First-principles data

## B2 NiAl (Pm-3m)
DFT (LDA) results
unit-cell volume (Z = 1): 22.84 Å³

## A15 Mo3Si
MACE-MPA-0 (machine-learned potential) results
unit-cell volume (8 atoms): 119.5 Å³

## SnW2O8 (Cmmm)
DFT-PBE results
unit-cell volume (Z = 2): 264.4 Å³
volume per atom: 12.02 Å³

## cubic BaCl2
DFT-r2SCAN results
unit-cell volume: 394.5 Å³
number of atoms in the cell: 12
volume per atom: 32.87 Å³

## AgCu2VSe4 (P-42m)
mBEEF results
unit-cell volume: 192.6 Å³
number of atoms in the cell: 8

## Pd3AuInSn (P3m1)
N12 results
unit-cell volume (6 atoms): 101.5 Å³

## Sr2Mg3In (P63/mmc)
DFT-r2SCAN results
unit-cell volume: 357.8 Å³
number of formula units Z: 2
volume per atom: 29.82 Å³

## Be2C (Fm-3m)
PBE0 results
unit-cell volume: 79.80 Å³
number of formula units Z: 4

## LaTh2PS4 (Pna2_1)
r2SCAN+rVV10 results
unit-cell volume (32 atoms): 754.9 Å³

## Mg2PbGeAs4 (I-4)
r2SCAN0+SOC results
unit-cell volume (Z = 2): 421.2 Å³

## ordered Zn0.375Hg0.625S (Pm)
Stillinger-Weber (force field) results
unit-cell volume: 368.2 Å³
number of atoms in the cell: 16

## C15 KBi2
PET-OMAD-S (machine-learned potential) results
unit-cell volume: 841.3 Å³
number of formula units Z: 8
volume per atom: 35.06 Å³